DFT results

When an ultrathin sheet of InSiTe3 (P-31m) (2-layer-thick film) is calculated with PBEsol+D3(BJ), the surface electron affinity is 4.33 eV.